First-principles data

Crystal; Space group; Functional; Elastic constant C11 [GPa]; Elastic constant C12 [GPa]; Elastic constant C13 [GPa]; Elastic constant C33 [GPa]; Elastic constant C44 [GPa]; Elastic constant C66 [GPa]
Ni2TmSi2; I4/mmm; r2SCAN meta-GGA; 254; 78.9; 114; 250; 89.9; 59.3